DFT results

GGA-PBE predicts that tetragonal GePt2Si (P4/mmm) has a unit cell volume of 61.64 Å³ and a number of atoms in the cell of 4.
DFT-LDA predicts that monoclinic dimagnesium tricarbide (Mg2C3) (C2/m) has a cell volume V of 104.7 Å³ and a number of formula units Z of 2.
r²SCAN gives monoclinic N4Si2SrZn (P21) a unit cell volume of 187.8 Å³ and a number of atoms in the cell of 16.
GGA-PBEsol predicts that tetragonal NbRu2Ti (P4/mmm) has a unit cell volume (4 atoms) of 59.24 Å³ and a volume per atom of 14.81 Å³.
r2SCAN+rVV10 predicts that Cs2AgBiI6 (P-3m1) has a volume of the unit cell (Z = 1) of 425.8 Å³.
RPBE gives MgPbSe2 (P4/mmm) a volume of the conventional unit cell of 107.6 Å³, a number of formula units Z of 1 and a volume per atom of 26.90 Å³.
PBE+D3(BJ) gives 3R-MoS2 (R3m) a conventional cell volume (hexagonal axes) of 154.5 Å³ and a number of formula units Z of 3.
r2SCAN+D3(BJ) gives tetragonal AlPt6Ta (P4/mmm) a cell volume (8 atoms) of 120.1 Å³.
vdW-DF-cx gives trigonal BaK2O2 (P-3m1) a unit-cell volume (5 atoms) of 106.1 Å³.
MACE-MPA-0 (machine-learned potential) predicts that rhombohedral Al5Ni (R-3c) has a unit cell volume (hexagonal axes) of 530.7 Å³ and a number of formula units Z of 6.
GGA-PBEsol gives trigonal C4Nb3Si2Ti3 (P3m1) a unit cell volume of 147.0 Å³ and a number of atoms in the cell of 12.
r²SCAN predicts that trigonal AgCl6FrSn (P312) has a unit cell volume of 320.3 Å³, a number of atoms in the cell of 9 and a volume per atom of 35.59 Å³.